First-principles data

[G0W0@r2SCAN] PdIn (space group No. 194): excited-electron lifetime at 2 eV from one-shot GW = 8.3 fs, G₀W₀ IMFP for 2 eV electrons = 11.5 nm, G₀W₀ IMFP for 5 eV electrons = 2.7 nm, τh at 2 eV (G₀W₀) = 20.5 fs, hole IMFP at 2 eV (G0W0) = 6.3 nm
[G0W0@r2SCAN] Hf2GaN (space group No. 194): excited-electron lifetime at 2 eV from one-shot GW = 8.6 fs, G₀W₀ IMFP for 2 eV electrons = 4.0 nm, G₀W₀ IMFP for 5 eV electrons = 0.8 nm, τh at 2 eV (G₀W₀) = 9.3 fs, hole IMFP at 2 eV (G0W0) = 2.8 nm